First-principles data

We ran r²SCAN on La2Ge9 (Pmmn) and found that its density of states at the Fermi level is 0.30 per eV per atom.

We ran r²SCAN on Co2ZnSi (Fm-3m) and found that its color coordinate L* is 75, its CIE 1976 a* coordinate is -1, its CIE 1976 b* coordinate is 6 and its chroma C* is 6.

When NaAlS2 (P-3m1) is calculated with SevenNet-0+D3(BJ) (machine-learned potential), the ΔHf is -1.31 eV atom⁻¹.

When ZrPdPt4 (C2/m) is calculated with r²SCAN, the imaginary part of the dielectric constant due to interband transitions at 0.5 eV is 93, the imaginary part of the dielectric constant due to interband transitions at 0.75 eV is 66, the imaginary part of the dielectric constant due to interband transitions at 1 eV is 58, the imaginary part of the dielectric constant due to interband transitions at 1.25 eV is 46, the imaginary part of the dielectric constant due to interband transitions at 1.5 eV is 31 and the imaginary part of the dielectric constant due to interband transitions at 2 eV is 21.

When Y3FePt12 (P4/mmm) is calculated with r²SCAN, the Y 4d orbital occupancy per atom is 2.2, the EF-referenced center of mass of the occupied Y 4d partial DOS is -3.39 eV, the Fe 3d orbital occupancy per atom is 6.3, the EF-referenced center of mass of the occupied Fe 3d partial DOS is -4.26 eV, the Pt 5d orbital occupancy per atom is 9.0 and the EF-referenced center of mass of the occupied Pt 5d partial DOS is -3.16 eV.

When Pb2CaSnTe4 (P2/m) is calculated with r²SCAN, the ΔHf is -0.79 eV atom⁻¹.

We ran r²SCAN on MnAlCr2Se6 (R3) (T/K = 300) and found that its median mean free path of heat carriers is 37 nm, its median group velocity of heat-carrying phonons is 2.4 km/s and its median τ of heat-carrying phonons is 13 ps.

We ran r²SCAN on Nb2BeSi (P21/m) and found that its shear modulus of elasticity is 128 GPa and its tensile modulus is 313 GPa.